Within r2SCAN+rVV10, a tungsten(110) contact to 1L-MoSi2N4 is found to have a unrelaxed work of separation of 0.430 J/m², a spacing of 3.42 Å, a work function of the contact of 4.90 eV and a change of vacuum level on adding the sheet of -0.946 eV.

monolayer SnS on ZrSiS was studied in r2SCAN+rVV10, where its unrelaxed work of separation equals 0.332 J/m², its spacing equals 3.14 Å, its work function of the contact equals 4.83 eV and its change of vacuum level on adding the sheet equals -0.186 eV.